* Zr$_2$Ge [I4/mcm]: HISS+SOC volume of the conventional unit cell 237.9 Å³, number of atoms in the cell 12, volume per atom 19.82 Å³
* GaHg$_2$CuTe$_3$S [P1]: HSE06 volume of the conventional unit cell (8 atoms) 229.9 Å³
* CrMg$_7$Li$_8$Rb$_8$O$_{16}$ [P1]: r²SCAN volume of the conventional unit cell (Z = 1) 560.0 Å³
* GeSi$_6$C [R3m]: PET-OMat-S (machine-learned potential) volume of the conventional unit cell (hexagonal axes) 440.8 Å³, number of atoms in the cell 24
* InLa$_2$MgN [P4/mmm]: PET-OMat-S (machine-learned potential) volume of the conventional unit cell (5 atoms) 120.6 Å³
* TaRhBaO$_6$ [P312]: r²SCAN volume of the conventional unit cell 138.6 Å³, number of formula units Z 1
* GaTi$_3$ [Pm$\bar{3}$m]: r²SCAN volume of the conventional unit cell (Z = 1) 64.32 Å³, volume per atom 16.08 Å³
* β-CuCl: r2SCAN+rVV10 volume of the conventional unit cell 75.28 Å³, number of atoms in the cell 4
* Ni$_2$NbTaTi$_2$Si$_{10}$ [I4/mmm]: SevenNet-l3i5 (machine-learned potential) volume of the conventional unit cell 467.1 Å³, number of atoms in the cell 32
* Ga$_2$PdLaGe [C2]: SevenNet-0 (machine-learned potential) volume of the conventional unit cell 201.1 Å³, number of atoms in the cell 10
* Pd$_6$ZrHf [P4/mmm]: r²SCAN volume of the conventional unit cell (16 atoms) 254.1 Å³, volume per atom 15.88 Å³
* AlGeTe3 [P-31m]: optPBE-vdW volume of the conventional unit cell (10 atoms) 314.4 Å³
* AgSbSeTe [P3m1]: MACE-MPA-0 (machine-learned potential) volume of the conventional unit cell (Z = 1) 108.5 Å³
* NbN [P6$_3$mc]: r²SCAN volume of the conventional unit cell 52.51 Å³, number of atoms in the cell 4
* Fe$_3$TeO$_6$ [R3]: GGA-PBEsol volume of the conventional unit cell (hexagonal axes) 327.3 Å³, number of formula units Z 3
* BaCO$_3$ [R32]: SevenNet-l3i5 (machine-learned potential) volume of the conventional unit cell (hexagonal axes, Z = 3) 264.7 Å³